Computed values

Task: estimate the r²SCAN+rVV10 result for Ti3VS8 (R-3m, No. 166).
Answer: monolayer total magnetic moment 1.05 μB per formula unit, vertical distance between the top and bottom atoms of a layer 2.86 angstrom, layer strain upon isolation from the bulk 0.0 %, bulk layer spacing d 5.94 angstrom and shortest distance between atoms in adjacent layers 3.64 angstrom

Q: What does r²SCAN+rVV10 give for MnNbSe4 (P2/m, No. 10)?
A: The monolayer total magnetic moment is 3.88 μB per formula unit, the vertical distance between the top and bottom atoms of a layer is 3.10 angstrom, the layer strain upon isolation from the bulk is -0.4 %, the bulk layer spacing d is 6.02 angstrom and the shortest distance between atoms in adjacent layers is 3.63 angstrom.